formula & space group & functional & shear elastic modulus [GPa] & modulus of elasticity in tension [GPa] & Poisson's coefficient ν & mass per unit volume [g/cc] & bulk modulus of elasticity [GPa] & universal elastic anisotropy index \\
\hline
Ta3Ga2 & P4/mbm, tetragonal & r²SCAN & 120 & 300 & 0.25 & 13.8 & 201 & 0.24 \\